Formula; Space group; Method; Unit cell volume [Å³]; Number of atoms in the cell
Ag2 Cu1 In3; P3m1; PET-MAD-S 1.6 (machine-learned potential); 120.2; 6